Calculated properties

Sr3GaN3 (space group P63/m), Ga and Sr on each other's sites, charge: 0 by r2SCAN (remark: ends as another defect, in which an exchanged atom lies far from the site that it was given) -> E_f (close antisite pair) 4.06 eV
CuGeO3 (space group R-3), Cu and Ge on each other's sites, charge: 0 by r2SCAN -> E_f (close antisite pair) 3.78 eV
Bi5Ir2O12 (space group C2/m), Bi and Ir on each other's sites, charge: 0 by r2SCAN -> E_f (close antisite pair) 1.37 eV